## C20H14N2 in P-1
r2SCAN+rVV10 results
electron mass (at 14° from [110]): 2.8 m_e
electron mass (at 16° from [10−1]): 12 m_e
electron mass (at 20° from [1−11]): 22 m_e

## PdMgLa2O6 in P2_1/c, monoclinic
DFT (r2SCAN) results
energy above hull: 0.0 meV/atom
cohesive energy: 5.78 eV/atom
density: 6.79 g/cm³

## Sn4AgMg5(110) slab in P4/mmm, tetragonal, 4.7 Å film
DFT (PBEsol) results
remark: doubtful
density of states within about 0.2 eV of the Fermi level: 0.386 states/eV per atom

## Ta2SnO6 in C2/m, monoclinic, holes
HSE06 + SOC results
Seebeck coefficient at 300 K (doping 1e+18 per cm³): 648 μV/K
Seebeck coefficient at 300 K (doping 1e+19 per cm³): 450 μV/K
Seebeck coefficient at 300 K (doping 1e+20 per cm³): 257 μV/K
Seebeck coefficient at 300 K (doping 1e+21 per cm³): 90 μV/K

## InZnTi4N2 in P-6m2, hexagonal, -3% uniaxial strain along [1-100]
LAK results
density of states within about 0.2 eV of the Fermi level: 0.449 states/eV per atom

## CoRu3NbTa3 in Amm2, orthorhombic
PBEsol+DMFT results
largest lasting moment of a d shell in the paramagnet: 0.294 μB
largest instantaneous moment of a d shell: 1.734 μB
mass enhancement of the quasiparticles: 1.200

## CoBaO2 in P3_121, trigonal
r2SCAN+U results
formation energy: -2.09 eV/atom

## HP-clinoenstatite magnesium metasilicate, at 4 GPa
WC results
computed smallest direct gap: 5.049 eV
experiment: MgSiO3 (enstatite, Pbca) at ambient pressure: band gap 8.8 eV (300 K, normal-incidence specular reflectance)